Computed values

Compound  Symmetry  Functional  Largest intraband plasma frequency [eV]  Maximum-to-median ratio of the three principal plasma frequencies
Zr5AlSb2  I4/mcm  r2SCAN+rVV10  3.94  2.1
Ir₆Sn₅B₂  P6̄2m  r2SCAN+rVV10  3.71  1.3